First-principles data

Crystal	Symmetry	Case	Functional	Remark	Result
Zn2HfO4	C2/m	-	r²SCAN + SOC	-	spin-splitting energy ΔE (VB) 0.00 meV; valence-band spin-splitting strength αv 0.00 eV Å; spin-orbit-induced spin splitting in the conduction band 0.00 meV; SOC-induced spin-splitting parameter α (conduction band) 0.00 eV Å
SrGeAs2O8	C2/m	-	DFT (r2SCAN)	-	density 4.617 g/cm3; mean nearest-neighbour distance 1.770 angstrom; cell parameter a 7.983 angstrom; length of lattice vector b 5.335 angstrom; c-axis lattice parameter 7.415 angstrom; lattice angle β of the conventional cell 93.97 degrees
Ca4Au3Sn	Pmm2	-	DFT (r2SCAN)	-	heat of formation -0.79 eV atom⁻¹
LiMn31Si8B12	Pm	(001) surface plane	RPBE	-	N adsorption energy (RPBE) -1.04 eV
CaLa5Zn4	P4/mmm	-	DFT (r2SCAN)	-	DOS at the Fermi level 0.89 per eV per atom
Sr2Ag4BiSb3	P-4m2	-	hybrid DFT (HSE06)	-	theoretical bandgap energy 0.00 eV
P-4m2 AlInAs2(112) [zincblende (110)] on P-4m2 AlGaAs2(100) [zincblende (110)], fit 3	-	-	r²SCAN+rVV10	not checked against measurements	barrier height for holes going from the film to the substrate 0.13 eV; barrier height for electrons going from the substrate to the film -0.11 eV
Ti6GaAl	P-6m2	-	DFT (r2SCAN)	-	heat of formation -0.32 eV atom⁻¹
C10H12Cl4CoN2	P-1	-	hybrid DFT (HSE06)	-	theoretical direct band gap 3.68 eV
Sr3Mg3Al8	Immm	-	DFT (r2SCAN)	-	heat of formation -0.22 eV atom⁻¹
GaSbS3	Pnma	hole-type charge carriers	r²SCAN + SOC	-	Seebeck coefficient α for a doping density of 1e+18/cm³ at 300 K 676 μV/K; Seebeck coefficient α for a doping density of 1e+19/cm³ at 300 K 478 μV/K; Seebeck coefficient α for a doping density of 1e+20/cm³ at 300 K 281 μV/K; Seebeck coefficient α for a doping density of 1e+21/cm³ at 300 K 97 μV/K
Ir3PtAl4	P4/mmm	-	DFT (r2SCAN)	-	bulk modulus 236 GPa